DFT results

r2SCAN+rVV10 and r2SCAN run on triclinic In₂SnSe₅ (P1) (remark: signs depend on the cell's orientation) finished: piezoelectric strain tensor component d21 = -0.5 pC/N, piezoelectric strain tensor component d22 = -2.5 pC/N, piezoelectric strain tensor component d23 = 5.5 pC/N, piezoelectric strain tensor component d24 = -1.0 pC/N, piezoelectric strain tensor component d25 = -12.1 pC/N, piezoelectric strain tensor component d26 = -7.2 pC/N
r2SCAN+U and HSE06 run on orthorhombic LiFeSe₄O₁₀ (Pnc2) (remark: signs depend on the cell's orientation) finished: piezoelectric strain tensor component d15 = 0.5 pC/N, piezoelectric strain tensor component d24 = -0.3 pC/N, piezoelectric strain tensor component d31 = 2.3 pC/N, piezoelectric strain tensor component d32 = 0.4 pC/N, piezoelectric strain tensor component d33 = -0.1 pC/N
r2SCAN+U and HSE06 run on tetragonal FeSc(AsO₄)₂ (I4̄m2) (remark: signs depend on the cell's orientation) finished: piezoelectric strain tensor component d15 = 1.6 pC/N, piezoelectric strain tensor component d31 = 1.9 pC/N
r2SCAN+U and HSE06 run on monoclinic ZnFeSnF₆ (C2) (remark: signs depend on the cell's orientation) finished: piezoelectric strain tensor component d14 = -12.2 pC/N, piezoelectric strain tensor component d16 = 16.6 pC/N, piezoelectric strain tensor component d21 = 0.0 pC/N, piezoelectric strain tensor component d22 = 17.6 pC/N, piezoelectric strain tensor component d23 = -3.4 pC/N, piezoelectric strain tensor component d25 = 3.8 pC/N
DFT-r2SCAN run on hexagonal Ca₄OCl₆ (P6₃mc) (remark: signs depend on the cell's orientation) finished: piezoelectric strain tensor component d15 = 3.2 pC/N, piezoelectric strain tensor component d31 = 1.0 pC/N, piezoelectric strain tensor component d33 = -2.5 pC/N
DFT-r2SCAN run on tolovkite (IrSbS) (remark: signs depend on the cell's orientation) finished: piezoelectric strain tensor component d14 = -0.5 pC/N
DFT-r2SCAN run on Bi(SeO3)Cl (P212121) (remark: signs depend on the cell's orientation) finished: piezoelectric strain tensor component d14 = 9.9 pC/N, piezoelectric strain tensor component d25 = 9.7 pC/N, piezoelectric strain tensor component d36 = 14.0 pC/N
DFT-r2SCAN run on cubic Mg₄P₆N₁₂Te (I4̄3m) (remark: signs depend on the cell's orientation) finished: piezoelectric strain tensor component d14 = 3.8 pC/N
DFT-r2SCAN run on monoclinic ScAl₇N₈ (Cm) (remark: signs depend on the cell's orientation) finished: piezoelectric strain tensor component d11 = 7.9 pC/N, piezoelectric strain tensor component d12 = -3.3 pC/N, piezoelectric strain tensor component d13 = -3.1 pC/N, piezoelectric strain tensor component d15 = 0.3 pC/N, piezoelectric strain tensor component d24 = 0.9 pC/N, piezoelectric strain tensor component d26 = -2.6 pC/N
r2SCAN+U and HSE06 run on monoclinic TiV₃O₉ (Cc) (remark: signs depend on the cell's orientation) finished: piezoelectric strain tensor component d31 = -4.3 pC/N, piezoelectric strain tensor component d32 = -2.2 pC/N, piezoelectric strain tensor component d33 = 4.6 pC/N, piezoelectric strain tensor component d35 = 1.5 pC/N
r2SCAN+U and HSE06 run on huntite-type erbium ferroborate (R32) (remark: signs depend on the cell's orientation) finished: piezoelectric strain tensor component d11 = -7.3 pC/N, piezoelectric strain tensor component d14 = 14.8 pC/N
DFT-r2SCAN run on PdSnS (Pca21) (remark: signs depend on the cell's orientation) finished: piezoelectric strain tensor component d15 = -5.0 pC/N, piezoelectric strain tensor component d24 = -4.7 pC/N, piezoelectric strain tensor component d31 = -3.0 pC/N, piezoelectric strain tensor component d32 = -0.8 pC/N, piezoelectric strain tensor component d33 = 2.7 pC/N